Task: estimate the r²SCAN result for Li$_{3}$BaTcN$_{3}$ in No. 148.
Answer: hull distance 0.0 meV/atom, energy of cohesion 4.13 eV atom⁻¹ and calculated density 4.84 g cm⁻³